Computed values

CsLa2CuTeS3 (Cmcm)
functional: r2SCAN+rVV10
electron mass (along a): 0.30 m_e
electron mass (along b): 0.77 m_e
electron mass (along c): 1.6 m_e

Na2MgCo3O8 (C2/m)
functional: r2SCAN+U
electron mass (along a): 1.1 m_e
electron mass (along b): 1.1 m_e
electron mass (normal to the ab plane): 2.9 m_e

Na2Sr3US6 (C2/m)
functional: r2SCAN+rVV10
electron mass (at 19° from the normal to the ab plane): 6.1 m_e
electron mass (at 19° from a): 10 m_e
electron mass (along b): 24 m_e

KCuPu2S4 (Cmcm)
functional: DFT-r2SCAN
electron mass (along a): 1.2 m_e
electron mass (along c): 11 m_e
electron mass (along b): 13 m_e

BaSrCo2O6 (P-6m2)
functional: r2SCAN+U
electron mass (in the ab plane): 44 m_e
electron mass (along c): 6.2 m_e

AgScZrSe4 (Imma)
functional: r2SCAN+rVV10
electron mass (along b): 0.26 m_e
electron mass (along a): 0.36 m_e
electron mass (along c): 0.43 m_e

CuF2 (Cmmm)
functional: DFT-r2SCAN
electron mass (along c): 1.3 m_e
electron mass (along a): 1.5 m_e
electron mass (along b): 9.6 m_e

Re3S4Cl (P2_1/c)
functional: DFT-r2SCAN
electron mass (at 26° from [101]): 1.3 m_e
electron mass (along b): 2.5 m_e
electron mass (at 6° from [10−1]): 8.0 m_e

Ir4Ge5 (P-4c2)
functional: DFT-r2SCAN
electron mass (in the ab plane): 0.70 m_e
electron mass (along c): 0.46 m_e

CaPuIrO6 (P-31c)
functional: DFT-r2SCAN
electron mass (in the ab plane): 1.7 m_e

LiSr2YTe4 (P2/m)
functional: r2SCAN+rVV10
electron mass (along b): 0.25 m_e
electron mass (along [101]): 0.30 m_e
electron mass (along [10−1]): 3.9 m_e

KAuS3 (C2/c)
functional: r2SCAN+rVV10
electron mass (at 11° from the normal to the bc plane): 0.45 m_e
electron mass (at 11° from c): 2.5 m_e
electron mass (along b): 2.7 m_e

CrTiO4 (P2/c)
functional: r2SCAN+U
electron mass (at 11° from the normal to the bc plane): 1.1 m_e
electron mass (along b): 3.6 m_e
electron mass (at 11° from c): 7.0 m_e

ZnIrTaO6 (P4_2nm)
functional: DFT-r2SCAN
electron mass (in the ab plane): 2.7 m_e

CaB2S3O13 (P2_1/m)
functional: DFT-r2SCAN
electron mass (at 6° from c): 0.55 m_e
electron mass (at 6° from the normal to the bc plane): 0.63 m_e
electron mass (along b): 0.79 m_e

AgVOF4 (P2_1/c)
functional: DFT-r2SCAN
electron mass (at 13° from a): 33 m_e

Tl2PbHgBr4 (C2/m)
functional: r2SCAN+rVV10
electron mass (at 10° from c): 0.40 m_e
electron mass (across that direction): 0.32 m_e

C9H11NO5S (P2_1)
functional: r2SCAN+rVV10
electron mass (along a): 2.9 m_e
electron mass (along b): 8.6 m_e

CsKSiF6 (P312)
functional: DFT-r2SCAN
electron mass (in the ab plane): 0.64 m_e
electron mass (along c): 0.62 m_e

Tl4CePu3S8 (R-3m)
functional: r2SCAN+rVV10
electron mass (in the ab plane): 4.9 m_e
electron mass (along c): 14 m_e

Na2LiBN2 (C2/m)
functional: DFT-r2SCAN
electron mass (along b): 0.42 m_e
electron mass (at 12° from c): 0.58 m_e
electron mass (at 12° from the normal to the bc plane): 0.60 m_e